Computed values

r²SCAN+rVV10 gives CrTeSe₄ in No. 10 (T = 300 K) a third-order force as a percentage of the second-order force for classical thermal displacements of 16, a 100 × τ_4ph⁻¹/τ_total⁻¹ for heat-carrying modes of 5 and a Wigner coherence term as a percentage of total κL of 1.
r2SCAN predicts that Gd₂HfO₅ in No. 15 (T = 300 K) has a phonon frequency at 50% of cumulative κ_lat (grain size 100 nm) of 74 cm⁻¹ and a phonon frequency at 90% of cumulative κ_lat (grain size 100 nm) of 278 cm⁻¹.
r²SCAN with the coupling to phonons predicts that YMg5Zr4 in Cmmm (spin-orbit: if heavy) has a linear specific heat coefficient γel (r2SCAN, incl. any SOC correction) of 32.80 mJ/(mol K²).
r2SCAN gives KTaSb₂O₆ in No. 164 a cell volume per atom of 20 Å^3/atom.
r2SCAN predicts that Pd₃Pt₂Ag₃ in No. 71 has an optical reflectivity R at 450 nm of 58 %, an optical reflectivity R at 550 nm of 64 %, an optical reflectivity R at 633 nm of 67 % and an optical reflectivity R at 650 nm of 67 %.
HISS predicts that AsNS₂F₆ in No. 12 (under 0.5 GPa) has a calculated energy band gap of 3.6 eV.
r2SCAN predicts that SrAl₂(PO₄)₂F₂ in No. 19 has a square root of the a-axis mean-square displacement of P at 298 K of 0.059 Å, an rms displacement u_rms of P along [010] at T = 298 K of 0.059 Å, an rms thermal displacement of P atoms parallel to c at 298 K of 0.060 Å, a square root of the a-axis mean-square displacement of O at 298 K of 0.084 Å, an rms displacement u_rms of O along [010] at T = 298 K of 0.078 Å and an rms thermal displacement of O atoms parallel to c at 298 K of 0.079 Å.
r²SCAN with HSE06 band edges predicts that Zn on Ag's site in AgZnVO4 in I-4 (remark: further charges may be stable) has an unpaired electron number in the q = +1 state of 0.00 and an unpaired electron number in the q = 0 state of 1.
HSE06 + spin-orbit coupling gives conduction-band electrons in yttrium orthovanadate in No. 141 a thermoelectric power (TEP) at 600 K with doping of 1e+18 per cubic centimetre of -601 uV/K, a thermoelectric power (TEP) at 600 K with doping of 1e+19 per cubic centimetre of -403 uV/K, a thermoelectric power (TEP) at 600 K with doping of 1e+20 per cubic centimetre of -213 uV/K and a thermoelectric power (TEP) at 600 K with doping of 1e+21 per cubic centimetre of -70 uV/K.
r²SCAN+rVV10 gives tin zinc oxide glass (Zn/(Sn+Zn) = 0.47) (remark: a learned potential made the glass; this method failed its lab check; its conductivities tend to be low) a thermal conductivity (Allen-Feldman, 300 K) of 0.800 W/m-K and a 300 K thermal diffusivity of 0.312 mm²/s.
r2SCAN predicts that La4Au2N in Cmce has a bare plasma frequency ωpl of 2.46 eV, a vF,rms of 3.11 ×10⁵ m/s, a ρλ of 27.5 ×10⁻¹⁶ Ω m², a lowest plasma frequency ωp of 1.29 eV, a maximum plasma frequency of 3.10 eV and a product of bulk resistivity and mean free path (ρ0λ) along the optimal axis of 17.8 ×10⁻¹⁶ Ω m².
LDA gives MgRuIrAl in No. 216 a DOS within ~0.2 eV of EF of 0.815 states/eV per atom and an average Fermi velocity of 5.318 10⁵ m/s.
r²SCAN+rVV10 gives CuAu-I ordered In₀.₅Ga₀.₅As a shear modulus G of 36 GPa and an elastic modulus (E) of 91 GPa.
r2SCAN predicts that Li2TaNbO4 in P-6m2 has an energy above the convex hull of 0.0 meV/atom, a cohesion energy of 6.21 eV/atom, a ρ of 7.68 g/cc and a formation energy per atom including spin-orbit coupling of -2.594 eV/atom.
r2SCAN gives ordered Cu₃Ta₀.₅Nb₀.₅S₄ in No. 115 (T = 600 K) a lattice contribution to the thermal conductivity of 1.9 W/m-K, a lattice thermal conductivity without isotope scattering of 1.9 W/m-K, a lattice thermal conductivity at a crystallite size of 100 nm of 1.4 W/m-K, a lattice thermal diffusivity (D_lat) of 0.95 mm²/s, a constant-volume heat capacity of 1.95 MJ/(m³ K) and a heat-capacity-weighted anharmonic linewidth (% of frequency) of 5.7.
HSE06 predicts that Na₃Ca₂TaO₆ in No. 70 has a calculated energy band gap of 5.9 eV.
r2SCAN gives Pt2Zn4GaAl in P-6m2 a calculated electronic band gap Eg with SOC included of 0.00 eV.
r²SCAN+rVV10 gives ordered AuN₂Te₀.₅Se₀.₅ in No. 1 (remark: doubtful: it includes the strain energy of another functional's geometry) an AuN₂Te–AuN₂Se mixing energy (P1̄ endmembers as reference) of 1.141 meV/atom.
r2SCAN gives Ti₄Nb₂Mo in No. 2 an optical reflectivity R at 450 nm of 51 %, an optical reflectivity R at 550 nm of 56 %, an optical reflectivity R at 633 nm of 61 % and an optical reflectivity R at 650 nm of 62 %.
r²SCAN+rVV10 predicts that Ba3Pd2Sb3 in Cmcm has an average Bader volume of Ba of 28.7 Å^3, an average Bader volume of Pd of 26.9 Å^3 and an average Bader volume of Sb of 37.4 Å^3.
r2SCAN gives CaAg9Al2 in I41/amd a cell volume per atom of 19 Å^3/atom.
r²SCAN+rVV10 predicts that demicheleite-(Br) (bismuth sulfobromide) in No. 62 has a main component Vzz of the EFG tensor at Bi of -34.5 ×10²¹ V/m², a ηQ(Bi) of 0.34, an unsigned quadrupole coupling constant (QCC) of Bi of 352 MHz, a highest nuclear quadrupole resonance frequency of bismuth of 58.2 MHz, a main component Vzz of the EFG tensor at S of -4.70 ×10²¹ V/m² and a ηQ(S) of 0.76.
DD-RSH-CAM predicts that AuAsO2 in P21/m (-0.8% biaxial strain in the (001) plane) has a calculated energy band gap of 2.8 eV.
HSE06 gives interstitial O next to interstitial O in zinc-blende SiGe in F-43m (an ordered alloy) a complex binding energy (Oᵢ⁰ + Oᵢ⁰ ⇌ (Oᵢ–Oᵢ)⁰, energy released on pairing) of 0.58 eV.